Simulation summary

At the SevenNet-0 (machine-learned potential) level, InGa5Al2As8 (indium gallium aluminum arsenide) (C2) shows a cell volume of 780.8 Å³, a number of atoms in the cell of 32 and a volume per atom of 24.40 Å³.
According to r2SCAN+rVV10, CsCuPaTe4 (cesium copper protactinium telluride) (P21/m) has a cell volume of 461.2 Å³ and a number of atoms in the cell of 14.
According to r2SCAN+D3, orthoferrite TmFeO3 has a cell volume of 216.0 Å³, a number of atoms in the cell of 20 and a volume per atom of 10.80 Å³.
According to LDA, SnGe (tin germanide) (R-3m) has a cell volume (hexagonal axes) of 329.9 Å³ and a number of atoms in the cell of 12.
According to r2SCAN, CsYZnTe3 (Cmcm) has a cell volume (Z = 4) of 886.3 Å³.
At the PBEsol level, MoSi2-type TaNi2 shows a cell volume of 76.60 Å³ and a number of formula units Z of 2.
According to GFN1-xTB (tight binding), Pb2 Se1 Te1 (R-3m) has a cell volume (hexagonal axes) of 335.2 Å³ and a number of formula units Z of 3.
At the MACE-MPA-0 (machine-learned potential) level, Mo4AlS8 (molybdenum aluminum sulfide) (F-43m) shows a cell volume of 942.8 Å³ and a number of formula units Z of 4.
According to r2SCAN+U, LaMoO3 (lanthanum molybdenum oxide) (Pnma) has a cell volume of 269.2 Å³ and a number of formula units Z of 4.
At the MACE-MPA-0 (machine-learned potential) level, Hg1 Se1 Te1 Zn1 (R3m) shows a cell volume (hexagonal axes) of 362.8 Å³ and a number of formula units Z of 3.
At the r2SCAN+rVV10 level, Ag2InGaSe2Te2 (C2) shows a cell volume of 460.7 Å³, a number of formula units Z of 2 and a volume per atom of 28.80 Å³.
According to PET-OMat-S (machine-learned potential), intermetallic ThAg2 (P6/mmm) has a cell volume of 69.69 Å³ and a number of atoms in the cell of 3.
According to vdW-DF3-opt2, intermetallic HfAu3 (Pmmn) has a cell volume of 143.3 Å³, a number of atoms in the cell of 8 and a volume per atom of 17.91 Å³.
According to optB88-vdW, Ti2S2TeSe (P3m1) has a cell volume of 267.8 Å³ and a number of formula units Z of 2.
According to r2SCAN+rVV10, intermetallic NaCaBi (F-43m) has a cell volume of 411.1 Å³ and a number of atoms in the cell of 12.
At the PBE level, B2 ZrRu shows a cell volume of 34.93 Å³, a number of atoms in the cell of 2 and a volume per atom of 17.46 Å³.
At the SevenNet-0 (machine-learned potential) level, PdCoSi2 (palladium cobalt silicide) (P4mm) (remark: doubtful: it relaxed to a cell whose proportions differ from the given one's by over 8%) shows a cell volume (12 atoms) of 154.6 Å³.
At the PBEsol level, Mn2B3 (manganese boride) (P63/mmc) shows a cell volume (10 atoms) of 78.74 Å³.
According to LDA, intermetallic BaPdNiAl (R3m) has a cell volume (hexagonal axes) of 255.5 Å³ and a number of atoms in the cell of 12.
At the PBE level, Hf2ZrTiSi4 (hafnium zirconium titanium silicide) (Pm) shows a cell volume of 134.3 Å³ and a number of formula units Z of 1.
At the r2SCAN+rVV10 level, F1 I2 Lu2 N1 (P-4m2) shows a cell volume of 136.9 Å³, a number of formula units Z of 1 and a volume per atom of 22.81 Å³.
At the HSE06 level, MgGa2Te4 (magnesium gallium telluride) (C2) shows a cell volume of 455.8 Å³ and a number of formula units Z of 2.
According to TPSS, rock-salt vanadium mononitride (Fm-3m) has a cell volume of 69.66 Å³ and a number of atoms in the cell of 8.
At the r2SCAN+D3(BJ)-ATM level, Y5TiZn6 (Immm) shows a cell volume (Z = 2) of 500.6 Å³.